Calculated properties

At the r²SCAN level, Sc6CP2S3 (space group C2/m) shows a mean Bader basin volume (Sc) of 10.4 Å³, a mean Bader basin volume (C) of 19.4 Å³, a mean Bader basin volume (P) of 25.8 Å³ and a mean Bader basin volume (S) of 25.0 Å³.

According to r²SCAN, Sc4AsSe3 (space group Cmmm, orthorhombic) has a mean Bader basin volume (Sc) of 11.4 Å³, a mean Bader basin volume (As) of 29.6 Å³ and a mean Bader basin volume (Se) of 29.5 Å³.

At the r²SCAN level, YCuGa (space group P-6m2) shows a mean Bader basin volume (Y) of 15.7 Å³, a mean Bader basin volume (Cu) of 19.6 Å³ and a mean Bader basin volume (Ga) of 22.2 Å³.

At the r2SCAN+rVV10 level, Tl4Y3ScS8 (space group R-3m, rhombohedral) shows a mean Bader basin volume (Tl) of 28.9 Å³, a mean Bader basin volume (Y) of 14.3 Å³, a mean Bader basin volume (Sc) of 10.5 Å³ and a mean Bader basin volume (S) of 29.0 Å³.

According to r²SCAN, Ti2Mo4In3C3 (space group C2/c, monoclinic) has a mean Bader basin volume (Ti) of 9.8 Å³, a mean Bader basin volume (Mo) of 14.9 Å³, a mean Bader basin volume (In) of 21.8 Å³ and a mean Bader basin volume (C) of 10.5 Å³.

At the r²SCAN level, Mo3Ni (space group Cmmm, orthorhombic) shows a mean Bader basin volume (Mo) of 15.0 Å³ and a mean Bader basin volume (Ni) of 12.5 Å³.

According to r2SCAN+U+rVV10, Tl2PbCrCl6 (space group P-1, triclinic) has a mean Bader basin volume (Tl) of 33.1 Å³, a mean Bader basin volume (Pb) of 23.2 Å³, a mean Bader basin volume (Cr) of 11.4 Å³ and a mean Bader basin volume (Cl) of 30.0 Å³.

According to r2SCAN+rVV10, C8H24Cl4N2Pb (space group Cmc2_1, orthorhombic) has a mean Bader basin volume (N) of 12.5 Å³, a mean Bader basin volume (H) of 6.2 Å³, a mean Bader basin volume (Pb) of 24.1 Å³, a mean Bader basin volume (C) of 9.0 Å³ and a mean Bader basin volume (Cl) of 34.3 Å³.

According to r²SCAN, NaNpO4 (space group Cmmm, orthorhombic) has a mean Bader basin volume (Na) of 8.1 Å³, a mean Bader basin volume (Np) of 14.1 Å³ and a mean Bader basin volume (O) of 15.8 Å³.

According to r²SCAN, CaY2Au3 (space group P4/mmm, tetragonal) has a mean Bader basin volume (Ca) of 14.3 Å³, a mean Bader basin volume (Y) of 15.3 Å³ and a mean Bader basin volume (Au) of 31.6 Å³.

At the r²SCAN level, Ca4Rh3C5 (space group C2/m) shows a mean Bader basin volume (Ca) of 13.8 Å³, a mean Bader basin volume (Rh) of 24.3 Å³ and a mean Bader basin volume (C) of 15.0 Å³.

According to r2SCAN+rVV10, UO2I (space group Cmcm, orthorhombic) has a mean Bader basin volume (U) of 16.4 Å³, a mean Bader basin volume (O) of 14.7 Å³ and a mean Bader basin volume (I) of 46.1 Å³.

According to r2SCAN+rVV10, C10H23N2O2PS2 (space group P-1, triclinic) has a mean Bader basin volume (C) of 8.8 Å³, a mean Bader basin volume (H) of 6.9 Å³, a mean Bader basin volume (P) of 4.5 Å³, a mean Bader basin volume (O) of 14.3 Å³, a mean Bader basin volume (N) of 13.4 Å³ and a mean Bader basin volume (S) of 33.7 Å³.

According to r2SCAN+rVV10, VBr3F6 (space group P-1) has a mean Bader basin volume (V) of 5.7 Å³, a mean Bader basin volume (Br) of 29.8 Å³ and a mean Bader basin volume (F) of 14.8 Å³.

At the r²SCAN level, Cu3Zn7 (space group C2/m, monoclinic) shows a mean Bader basin volume (Cu) of 13.0 Å³ and a mean Bader basin volume (Zn) of 12.9 Å³.

According to r²SCAN, SrIrSiO6 (space group P312, trigonal) has a mean Bader basin volume (Sr) of 17.5 Å³, a mean Bader basin volume (Ir) of 11.0 Å³, a mean Bader basin volume (Si) of 2.5 Å³ and a mean Bader basin volume (O) of 13.9 Å³.

At the r2SCAN+rVV10 level, Co3IrSe8 (space group C2/m, monoclinic) shows a mean Bader basin volume (Co) of 10.3 Å³, a mean Bader basin volume (Ir) of 16.8 Å³ and a mean Bader basin volume (Se) of 21.5 Å³.

According to r²SCAN, Na2HBO2 (space group Cmcm) has a mean Bader basin volume (Na) of 8.9 Å³, a mean Bader basin volume (H) of 8.8 Å³, a mean Bader basin volume (B) of 2.0 Å³ and a mean Bader basin volume (O) of 19.7 Å³.

According to r2SCAN+rVV10, Sc3AlTe6 (space group Cmc2_1, orthorhombic) has a mean Bader basin volume (Sc) of 12.4 Å³, a mean Bader basin volume (Al) of 8.5 Å³ and a mean Bader basin volume (Te) of 40.5 Å³.

At the r²SCAN level, V2Ni8Pd (space group P-1, triclinic) shows a mean Bader basin volume (V) of 9.2 Å³, a mean Bader basin volume (Ni) of 11.3 Å³ and a mean Bader basin volume (Pd) of 14.7 Å³.

At the r2SCAN+rVV10 level, Rb2TiSeS2 (space group Cmcm) shows a mean Bader basin volume (Rb) of 28.1 Å³, a mean Bader basin volume (Ti) of 9.8 Å³, a mean Bader basin volume (Se) of 44.7 Å³ and a mean Bader basin volume (S) of 30.9 Å³.

At the r2SCAN+U level, Sr2SnVO6 (space group P2_1/c, monoclinic) shows a mean Bader basin volume (Sr) of 15.6 Å³, a mean Bader basin volume (Sn) of 9.4 Å³, a mean Bader basin volume (V) of 6.8 Å³ and a mean Bader basin volume (O) of 12.8 Å³.

At the r²SCAN level, AgPO2F2 (space group C2/c, monoclinic) shows a mean Bader basin volume (Ag) of 19.9 Å³, a mean Bader basin volume (P) of 2.9 Å³, a mean Bader basin volume (O) of 15.6 Å³ and a mean Bader basin volume (F) of 16.7 Å³.

At the r²SCAN level, CsBe2InF8 (space group C2/m) shows a mean Bader basin volume (Cs) of 36.7 Å³, a mean Bader basin volume (Be) of 1.3 Å³, a mean Bader basin volume (In) of 11.0 Å³ and a mean Bader basin volume (F) of 16.2 Å³.

At the r²SCAN level, Pd2Cu2Ag7 (space group C2/m, monoclinic) shows a mean Bader basin volume (Pd) of 16.6 Å³, a mean Bader basin volume (Cu) of 12.6 Å³ and a mean Bader basin volume (Ag) of 17.3 Å³.

According to r2SCAN+rVV10, K2TlVTe4 (space group I-42m) has a mean Bader basin volume (K) of 22.6 Å³, a mean Bader basin volume (Tl) of 33.0 Å³, a mean Bader basin volume (V) of 12.8 Å³ and a mean Bader basin volume (Te) of 47.9 Å³.

According to r²SCAN, TiPtZn (space group Cmcm, orthorhombic) has a mean Bader basin volume (Ti) of 9.8 Å³, a mean Bader basin volume (Pt) of 23.2 Å³ and a mean Bader basin volume (Zn) of 13.1 Å³.

At the r2SCAN+rVV10 level, PtC4O2N2H10Cl2 (space group P-1, triclinic) shows a mean Bader basin volume (N) of 10.1 Å³, a mean Bader basin volume (H) of 5.3 Å³, a mean Bader basin volume (Pt) of 20.0 Å³, a mean Bader basin volume (C) of 9.3 Å³, a mean Bader basin volume (O) of 14.5 Å³ and a mean Bader basin volume (Cl) of 29.0 Å³.

According to r²SCAN, antiperovskite Ce3AlC has a mean Bader basin volume (Ce) of 23.6 Å³, a mean Bader basin volume (Al) of 38.1 Å³ and a mean Bader basin volume (C) of 15.1 Å³.

According to r²SCAN, KSrBP2O8 (space group Cc) has a mean Bader basin volume (K) of 19.8 Å³, a mean Bader basin volume (Sr) of 18.2 Å³, a mean Bader basin volume (B) of 1.1 Å³, a mean Bader basin volume (P) of 2.8 Å³ and a mean Bader basin volume (O) of 16.4 Å³.

According to r²SCAN, Mo2Cr (space group Cmcm, orthorhombic) has a mean Bader basin volume (Mo) of 15.9 Å³ and a mean Bader basin volume (Cr) of 11.7 Å³.

According to r²SCAN, CaAuIn (space group P-62m, hexagonal) has a mean Bader basin volume (Ca) of 14.1 Å³, a mean Bader basin volume (Au) of 31.4 Å³ and a mean Bader basin volume (In) of 25.7 Å³.